First-principles data

| Formula | Space group | Case | Functional | Surface electron affinity χ [eV] |
|---|---|---|---|---|
| ZnBeSe₂ | Pmc2₁ | (110) surface, top layer ZnBeSe₂, then ZnBeSe₂, from the bulk band edges | DFT (r2SCAN) | 2.92 |
| FeGeO₃ clinopyroxene | C2/c | (001) surface, t_film = 10.0 Å | hybrid DFT (HSE06) | 4.16 |